{"compound": "Sc4Pd5Pt4", "space_group": "I4/m", "method": "r²SCAN", "unit cell volume [Å³]": 422.8, "number of atoms in the cell": 26}
{"compound": "TlBiS2", "space_group": "R-3m", "method": "GGA-PBE", "unit cell volume (hexagonal axes) [Å³]": 334.7, "number of formula units Z": 3}
{"compound": "KNa2CuO2", "space_group": "I4/mmm", "method": "r²SCAN", "volume of the conventional unit cell [Å³]": 194.2, "number of formula units Z": 2}
{"compound": "2H-NbS2", "space_group": "P63/mmc", "method": "r2SCAN+rVV10", "unit-cell volume [Å³]": 127.6, "number of formula units Z": 2}
{"compound": "SrCu2O2", "space_group": "I41/amd", "method": "rigid-ion Morse (force field)", "remark": "doubtful: it relaxed to a cell whose proportions differ from the given one's by over 8%", "unit cell volume (Z = 4) [Å³]": 273.4, "volume per atom [Å³]": 13.67}
{"compound": "rock-salt lithium bromide", "space_group": "Fm-3m", "method": "GGA-PBEsol", "unit-cell volume [Å³]": 158.3, "number of formula units Z": 4}
{"compound": "Ca2GeSiN4", "space_group": "I-4", "method": "r²SCAN", "unit-cell volume [Å³]": 200.6, "number of formula units Z": 2}
{"compound": "CuHg2InS4", "space_group": "Pmn21", "method": "r²SCAN", "unit-cell volume [Å³]": 376.5, "number of formula units Z": 2, "volume per atom [Å³]": 23.53}
{"compound": "Zr3TiAs4", "space_group": "P3m1", "method": "vdW-DF3-opt1", "volume of the unit cell [Å³]": 154.9, "number of formula units Z": 1, "volume per atom [Å³]": 19.37}
{"compound": "Al2BAs2Sb", "space_group": "Imm2", "method": "DFT-LDA", "unit cell volume [Å³]": 252.4, "number of atoms in the cell": 12, "volume per atom [Å³]": 21.03}
{"compound": "CsZnSb2", "space_group": "P2_1/c", "method": "r²SCAN", "unit cell volume (Z = 4) [Å³]": 622.9}
{"compound": "Mg6ZnSn", "space_group": "Amm2", "method": "BLYP", "unit cell volume (16 atoms) [Å³]": 365.8, "volume per atom [Å³]": 22.86}
{"compound": "ZnHgSe2", "space_group": "P-6m2", "method": "PBE+D3(BJ)", "cell volume [Å³]": 211.2, "number of atoms in the cell": 8}
{"compound": "Y3AsS2", "space_group": "P-3m1", "method": "DFT-LDA", "volume of the unit cell (Z = 1) [Å³]": 126.1}
{"compound": "K2ScF5", "space_group": "P4/mmm", "method": "GGA-PBEsol", "cell volume V [Å³]": 149.6, "number of formula units Z": 1}
{"compound": "LiRhP4O12", "space_group": "C2/c", "method": "r²SCAN", "unit cell volume [Å³]": 832.3, "number of atoms in the cell": 72, "volume per atom [Å³]": 11.56}
{"compound": "Sr3LaY3O9", "space_group": "R3", "method": "MACE-MPA-0+D3(BJ) (machine-learned potential)", "unit cell volume (hexagonal axes, Z = 3) [Å³]": 806.8}
{"compound": "SrPdSb", "space_group": "Cmcm", "method": "vdW-DF2", "unit cell volume (Z = 4) [Å³]": 359.5, "volume per atom [Å³]": 29.96}
{"compound": "Ti2Al", "space_group": "P6_3/mmc", "method": "DFT-LDA", "unit cell volume (Z = 2) [Å³]": 94.12, "volume per atom [Å³]": 15.69}
{"compound": "wurtzite GaP", "space_group": "P63mc", "method": "PBE+D3(BJ)", "unit cell volume (4 atoms) [Å³]": 82.62}
{"compound": "TiWAsP", "space_group": "Imm2", "method": "PET-OMAD-S (machine-learned potential)", "unit cell volume [Å³]": 121.4, "number of atoms in the cell": 8}
{"compound": "MgZn2WP4", "space_group": "I-42m", "method": "SOGGA11", "volume of the conventional unit cell (Z = 2) [Å³]": 346.2, "volume per atom [Å³]": 21.64}
{"compound": "CaIr6Si4", "space_group": "P-6m2", "method": "r²SCAN", "unit cell volume (Z = 1) [Å³]": 161.3}
{"compound": "Li2V3WN6", "space_group": "C2/m", "method": "r²SCAN", "cell volume [Å³]": 206.4, "number of formula units Z": 2}